r2SCAN meta-GGA run on Pb3Pd2RhCe2La [Amm2] finished: energy above the ground-state hull = 0.0 meV per atom, cohesive energy = 4.58 eV per atom, DOS at the Fermi level = 0.53 per eV per atom, bare Sommerfeld coefficient = 11.25 mJ/(mol K²), calculated density = 10.34 g/cm³
self-consistent phonons (a learned potential corrected by r2SCAN, on DFT's structure as the potential relaxed it when warm) run on Mo4Ta2C3N3 [Imm2], temperature: 300 finished: S_vib (300 K, SCPH, r2SCAN-corrected MLIP) = 178 J/(mol K), dynamical stabilization temperature (SCPH, r2SCAN-corrected potential) = 0.0 K, anharmonicity measure σ^A at 300 K without zero-point motion (SCPH, r2SCAN-corrected potential) = 0.10